Simulation summary

At the Boltzmann equation in r2SCAN+rVV10 level, the zinc aluminum tin phosphide ZnAl2SnP4 (I-4) (temperature: 300) shows a mean lattice thermal conductivity in r2SCAN with dispersion forces at 300 K of 30.8 W/(m K), a lattice thermal conductivity in its worst direction at 300 K by the Boltzmann equation in r2SCAN of 30.80 W/(m K), a ratio of the best direction's lattice thermal conductivity to the worst's at 300 K by the Boltzmann equation in r2SCAN of 1.00, a mean width of the phonons, as a share of their frequency, at 300 K by the Boltzmann equation in r2SCAN of 0.61 % and a share of the lattice thermal conductivity that is tunnelling between modes at 300 K by the Boltzmann equation in r2SCAN of 0.24 %. According to Boltzmann equation in r2SCAN+rVV10, the magnesium lead arsenide Mg2PbAs2 (P-3m1) (temperature: 300) has a mean lattice thermal conductivity in r2SCAN with dispersion forces at 300 K of 1.24 W/(m K), a lattice thermal conductivity in its worst direction at 300 K by the Boltzmann equation in r2SCAN of 1.11 W/(m K), a ratio of the best direction's lattice thermal conductivity to the worst's at 300 K by the Boltzmann equation in r2SCAN of 1.19, a mean width of the phonons, as a share of their frequency, at 300 K by the Boltzmann equation in r2SCAN of 3.80 % and a share of the lattice thermal conductivity that is tunnelling between modes at 300 K by the Boltzmann equation in r2SCAN of 8.00 %. At the Boltzmann equation in r2SCAN+rVV10 level, Zn2InAsSe2 (Imm2) (temperature: 300) shows a mean lattice thermal conductivity in r2SCAN with dispersion forces at 300 K of 10.5 W/(m K), a lattice thermal conductivity in its worst direction at 300 K by the Boltzmann equation in r2SCAN of 9.84 W/(m K), a ratio of the best direction's lattice thermal conductivity to the worst's at 300 K by the Boltzmann equation in r2SCAN of 1.11, a mean width of the phonons, as a share of their frequency, at 300 K by the Boltzmann equation in r2SCAN of 1.35 % and a share of the lattice thermal conductivity that is tunnelling between modes at 300 K by the Boltzmann equation in r2SCAN of 0.90 %.